* Li2Y2MgZr3N7 [R3m], spin-orbit: if heavy: r2SCAN meta-GGA r2SCAN square-wire resistivity ρ (w = 8 nm, T = 300 K, any SOC correction included) 53.1 μΩ·cm